Calculated properties

Calculations on CrMgBO4 (Pnma, no. 62) (temp. 300 K) with r2SCAN+U yield a percentage ratio of third-order to harmonic forces under classical thermal sampling of 12, a percentage of the inverse lifetime of heat-carrying phonons due to four-phonon collisions of 2 and a percent of lattice heat conduction due to interband phonon tunneling of 2. Calculations on InCu2BS4 (I-4, no. 82) (temp. 300 K) with r²SCAN yield a percentage ratio of third-order to harmonic forces under classical thermal sampling of 18, a percentage of the inverse lifetime of heat-carrying phonons due to four-phonon collisions of 14 and a percent of lattice heat conduction due to interband phonon tunneling of 3. With r²SCAN, we obtain for RhYF6 (R-3, no. 148) (temp. 300 K) a percentage ratio of third-order to harmonic forces under classical thermal sampling of 18, a percentage of the inverse lifetime of heat-carrying phonons due to four-phonon collisions of 17 and a percent of lattice heat conduction due to interband phonon tunneling of 10. Calculations on Fe6Ga5 (C2/m) (at 300 K) with r²SCAN yield a percentage ratio of third-order to harmonic forces under classical thermal sampling of 17, a percentage of the inverse lifetime of heat-carrying phonons due to four-phonon collisions of 7 and a percent of lattice heat conduction due to interband phonon tunneling of 22. Calculations on Be3ZnSe4 (P-43m, no. 215) (temp. 300 K) with r²SCAN yield a percentage ratio of third-order to harmonic forces under classical thermal sampling of 17, a percentage of the inverse lifetime of heat-carrying phonons due to four-phonon collisions of 6 and a percent of lattice heat conduction due to interband phonon tunneling of 1. With r²SCAN, we obtain for HfCr2S4 (C2/m, no. 12) (temp. 600 K) a percentage ratio of third-order to harmonic forces under classical thermal sampling of 28, a percentage of the inverse lifetime of heat-carrying phonons due to four-phonon collisions of 9 and a percent of lattice heat conduction due to interband phonon tunneling of 13. Calculations on ordered ZnSe0.25S0.75 (R3m, no. 160) (temp. 600 K) with r²SCAN yield a percentage ratio of third-order to harmonic forces under classical thermal sampling of 30, a percentage of the inverse lifetime of heat-carrying phonons due to four-phonon collisions of 24 and a percent of lattice heat conduction due to interband phonon tunneling of 3. With r²SCAN, we obtain for Ru4Si3 (Pnma) (at 300 K) a percentage ratio of third-order to harmonic forces under classical thermal sampling of 16, a percentage of the inverse lifetime of heat-carrying phonons due to four-phonon collisions of 9 and a percent of lattice heat conduction due to interband phonon tunneling of 17. With r²SCAN, we obtain for BiGaPd2Zr2 (I-42d, no. 122) (temp. 600 K) a percentage ratio of third-order to harmonic forces under classical thermal sampling of 21, a percentage of the inverse lifetime of heat-carrying phonons due to four-phonon collisions of 6 and a percent of lattice heat conduction due to interband phonon tunneling of 5. With r2SCAN+rVV10, we obtain for Ca3Cu2O4Br2 (I4/mmm) (at 300 K) a percentage ratio of third-order to harmonic forces under classical thermal sampling of 17, a percentage of the inverse lifetime of heat-carrying phonons due to four-phonon collisions of 10 and a percent of lattice heat conduction due to interband phonon tunneling of 7. With r2SCAN+U, we obtain for FeCa5O6 (C2/m, no. 12) (temp. 300 K) a percentage ratio of third-order to harmonic forces under classical thermal sampling of 15 and a percentage of the inverse lifetime of heat-carrying phonons due to four-phonon collisions of 14. Calculations on AgYSrSe2S (Cmcm, no. 63) (temp. 300 K) with r²SCAN yield a percentage ratio of third-order to harmonic forces under classical thermal sampling of 21, a percentage of the inverse lifetime of heat-carrying phonons due to four-phonon collisions of 12 and a percent of lattice heat conduction due to interband phonon tunneling of 8. With r²SCAN, we obtain for Mg2RhIrO8 (Cmmm) (at 600 K) a percentage ratio of third-order to harmonic forces under classical thermal sampling of 21, a percentage of the inverse lifetime of heat-carrying phonons due to four-phonon collisions of 10 and a percent of lattice heat conduction due to interband phonon tunneling of 4. With r2SCAN+rVV10, we obtain for ordered BaTe0.75Se0.25 (Cmmm, no. 65) (temp. 600 K) a percentage ratio of third-order to harmonic forces under classical thermal sampling of 28, a percentage of the inverse lifetime of heat-carrying phonons due to four-phonon collisions of 22 and a percent of lattice heat conduction due to interband phonon tunneling of 9. Calculations on stannite Cu2ZnSiS4 (I-42m) (at 600 K) with r²SCAN yield a percentage ratio of third-order to harmonic forces under classical thermal sampling of 28, a percentage of the inverse lifetime of heat-carrying phonons due to four-phonon collisions of 23 and a percent of lattice heat conduction due to interband phonon tunneling of 6. Calculations on half-Heusler PdScSb (temp. 600 K) with r²SCAN yield a percentage ratio of third-order to harmonic forces under classical thermal sampling of 23, a percentage of the inverse lifetime of heat-carrying phonons due to four-phonon collisions of 10 and a percent of lattice heat conduction due to interband phonon tunneling of 1. With r²SCAN, we obtain for orthorhombic CaZrO3 (Pnma) (at 300 K) a percentage ratio of third-order to harmonic forces under classical thermal sampling of 15, a percentage of the inverse lifetime of heat-carrying phonons due to four-phonon collisions of 15 and a percent of lattice heat conduction due to interband phonon tunneling of 16. With r²SCAN, we obtain for MgIn2B2O6 (P-1, no. 2) (temp. 300 K) a percentage ratio of third-order to harmonic forces under classical thermal sampling of 14, a percentage of the inverse lifetime of heat-carrying phonons due to four-phonon collisions of 8 and a percent of lattice heat conduction due to interband phonon tunneling of 7. With r²SCAN, we obtain for Ta2Zn4O9 (P-3c1, no. 165) (temp. 300 K) a percentage ratio of third-order to harmonic forces under classical thermal sampling of 16, a percentage of the inverse lifetime of heat-carrying phonons due to four-phonon collisions of 17 and a percent of lattice heat conduction due to interband phonon tunneling of 23. Calculations on Mn4Sr7O15 (P21/c, no. 14) (temp. 300 K) with r2SCAN+U yield a percentage ratio of third-order to harmonic forces under classical thermal sampling of 14, a percentage of the inverse lifetime of heat-carrying phonons due to four-phonon collisions of 13 and a percent of lattice heat conduction due to interband phonon tunneling of 34. Calculations on HgCdTe2 (I-42d) (at 300 K) with r2SCAN+rVV10 yield a percentage ratio of third-order to harmonic forces under classical thermal sampling of 26, a percentage of the inverse lifetime of heat-carrying phonons due to four-phonon collisions of 41 and a percent of lattice heat conduction due to interband phonon tunneling of 15. Calculations on CrMn5O8 (C2/m, no. 12) (temp. 300 K) with r2SCAN+U yield a percentage ratio of third-order to harmonic forces under classical thermal sampling of 16, a percentage of the inverse lifetime of heat-carrying phonons due to four-phonon collisions of 4 and a percent of lattice heat conduction due to interband phonon tunneling of 3. Calculations on V2O3F (Imma, no. 74) (temp. 300 K) with r2SCAN+U yield a percentage ratio of third-order to harmonic forces under classical thermal sampling of 15, a percentage of the inverse lifetime of heat-carrying phonons due to four-phonon collisions of 5 and a percent of lattice heat conduction due to interband phonon tunneling of 3. With r²SCAN, we obtain for AgAlO2 (P63/mmc) (at 600 K) a percentage ratio of third-order to harmonic forces under classical thermal sampling of 21, a percentage of the inverse lifetime of heat-carrying phonons due to four-phonon collisions of 17 and a percent of lattice heat conduction due to interband phonon tunneling of 2. With r2SCAN+rVV10, we obtain for CdS (R3m, no. 160) (temp. 300 K) a percentage ratio of third-order to harmonic forces under classical thermal sampling of 24, a percentage of the inverse lifetime of heat-carrying phonons due to four-phonon collisions of 38 and a percent of lattice heat conduction due to interband phonon tunneling of 1. Calculations on Cr2S3O12 (R-3, no. 148) (temp. 600 K) with r2SCAN+U yield a percentage ratio of third-order to harmonic forces under classical thermal sampling of 19. Calculations on EuLi2GeS4 (I-42m, no. 121) (temp. 300 K) with r²SCAN yield a percentage ratio of third-order to harmonic forces under classical thermal sampling of 19, a percentage of the inverse lifetime of heat-carrying phonons due to four-phonon collisions of 7 and a percent of lattice heat conduction due to interband phonon tunneling of 6. Calculations on YPtSb (F-43m) (at 300 K) with r²SCAN yield a percentage ratio of third-order to harmonic forces under classical thermal sampling of 16, a percentage of the inverse lifetime of heat-carrying phonons due to four-phonon collisions of 7 and a percent of lattice heat conduction due to interband phonon tunneling of 1. With r²SCAN, we obtain for B-Nb2O5 (temp. 300 K) a percentage ratio of third-order to harmonic forces under classical thermal sampling of 14, a percentage of the inverse lifetime of heat-carrying phonons due to four-phonon collisions of 5 and a percent of lattice heat conduction due to interband phonon tunneling of 8. Calculations on CrGe (P213, no. 198) (temp. 600 K) with r²SCAN yield a percentage ratio of third-order to harmonic forces under classical thermal sampling of 29, a percentage of the inverse lifetime of heat-carrying phonons due to four-phonon collisions of 12 and a percent of lattice heat conduction due to interband phonon tunneling of 12. With r²SCAN, we obtain for Na2LiAlF6 (P21/c) (at 300 K) a percentage ratio of third-order to harmonic forces under classical thermal sampling of 18, a percentage of the inverse lifetime of heat-carrying phonons due to four-phonon collisions of 17 and a percent of lattice heat conduction due to interband phonon tunneling of 26. With r²SCAN, we obtain for GeRuS (Pmn21, no. 31) (temp. 600 K) a percentage ratio of third-order to harmonic forces under classical thermal sampling of 17, a percentage of the inverse lifetime of heat-carrying phonons due to four-phonon collisions of 6 and a percent of lattice heat conduction due to interband phonon tunneling of 1.